Simulation summary

Q: What does DFT-r2SCAN give for Y8As3PSe4 in R-3m (remark: metallic, and in good metals electrons carry most of the heat)?
A: The bulk over shear modulus is 1.53, the longitudinal sound speed is 5.27 km/s, the transverse sound speed is 3.12 km/s, the mean sound speed is 3.45 km/s, the Debye temperature is 355 K and the minimum lattice thermal conductivity is 0.77 W/(m K).

Q: What does r²SCAN+U give for F1 Fe1 Mo1 O4 in P4/nmm?
A: The bulk over shear modulus is 2.18, the longitudinal sound speed is 6.28 km/s, the transverse sound speed is 3.35 km/s, the mean sound speed is 3.74 km/s, the Debye temperature is 467 K and the minimum lattice thermal conductivity is 1.3 W/(m K).

Task: estimate the DFT-r2SCAN result for In1 Sr4 Zn2 in R-3m (remark: metallic, and in good metals electrons carry most of the heat).
Answer: bulk over shear modulus 1.60, longitudinal sound speed 3.09 km/s, transverse sound speed 1.80 km/s, mean sound speed 2.00 km/s, Debye temperature 182 K and minimum lattice thermal conductivity 0.35 W/(m K)

Task: estimate the DFT-r2SCAN result for Y3Pd3Cu in Imm2 (remark: metallic, and in good metals electrons carry most of the heat).
Answer: bulk over shear modulus 3.40, longitudinal sound speed 4.19 km/s, transverse sound speed 1.92 km/s, mean sound speed 2.17 km/s, Debye temperature 233 K and minimum lattice thermal conductivity 0.58 W/(m K)